r2SCANh gives Bi1 O36 Ta11 Y4 (P-1) a total spin moment of 0.00 μB/formula unit.
DFT-r2SCAN predicts that Ca1 Cu3 O12 Pt2 Ru2 (Pmmn) has a total spin moment of 3.0 μB/formula unit.
DFT-r2SCAN gives Al2 B2 Ba1 O7 (R32) a total spin moment of 0.00 μB/formula unit.
PBE+U gives Ni1 O3 Rb4 (P-1) (remark: another spin order may be lower) a total spin moment of 2.0 μB/formula unit.
DFT-r2SCAN predicts that MgSe (Cmcm) has a total spin moment of 0.00 μB/formula unit.
DFT-PBE predicts that Heusler VCo2Sn has a total spin moment of 3.00 μB/formula unit.
r2SCAN+rVV10 predicts that F4 Ni1 Sr1 (Cmc2_1) (remark: not the ground state) has a total spin moment of 2.00 μB/formula unit.
DFT-r2SCAN predicts that Al1 C1 Hf1 (P-3) has a total spin moment of 0.00 μB/formula unit.
rVV10 gives Fe2 Ta1 (P6_3/mmc) a total spin moment of 0.4 μB/formula unit.
DFT-r2SCAN gives Ag16 Cd7 I2 Mn2 S6 Sn7 Te24 (Cm) a total spin moment of 0.00 μB/formula unit.
DFT-PBE gives B2 Fe4 Mn1 Si1 (I4/mcm) a total spin moment of 8.06 μB/formula unit.
LDA+U predicts that Cu1 F8 Mg1 Sr1 (Cm) (remark: another spin order may be lower) has a total spin moment of 1.00 μB/formula unit.